Calculated properties

* MgHfN2 (space group R-3m): HSE06 cell volume V (hexagonal axes, 12 atoms) 132.9 Å³
* hexagonal zirconium nickel phosphide (Zr$_2$Ni$_{12}$P$_7$) (space group P$\bar{6}$): r2SCAN cell volume V 246.8 Å³, number of formula units Z 1
* TiVO4 (space group P21/m): PBEsol cell volume V 190.7 Å³, number of atoms in the cell 12, volume per atom 15.89 Å³
* Li3Eu3Te2O12 (space group Ia-3d): r2SCAN cell volume V 1923 Å³, number of atoms in the cell 160
* orthorhombic Ir-Rh-Al-Ga compound Ir$_2$Rh$_4$Al$_3$Ga$_3$ (space group Pmmm): HSE12 cell volume V (12 atoms) 159.3 Å³
* monoclinic lithium strontium molybdenum oxide (LiSr$_3$MoO$_6$) (space group C2/c): r²SCAN+U cell volume V 609.0 Å³, number of atoms in the cell 44
* B27 TiSi: PBE cell volume V 119.3 Å³, number of atoms in the cell 8, volume per atom 14.91 Å³
* orthorhombic V-Fe compound VFe (space group Imma): r2SCAN (remark: doubtful) cell volume V (Z = 4) 99.16 Å³
* HgZnSe2 (space group P63mc): PET-OMAD-S (machine-learned potential) cell volume V 203.5 Å³, number of formula units Z 2
* Cu3AlAs2 (space group I-42d): r²SCAN+rVV10 cell volume V 380.2 Å³, number of formula units Z 4, volume per atom 15.84 Å³
* tetragonal barium manganese silicide (BaMnSi) (space group P4/nmm): r²SCAN+D3(BJ) cell volume V 178.7 Å³, number of formula units Z 2, volume per atom 29.78 Å³
* tetragonal tantalum tungsten oxide (TaWO$_4$) (space group P$\bar{4}$2$_1$m): SevenNet-l3i5 (machine-learned potential) (remark: doubtful: it relaxed to a cell whose proportions differ from the given one's by over 8%) cell volume V 151.5 Å³, number of formula units Z 2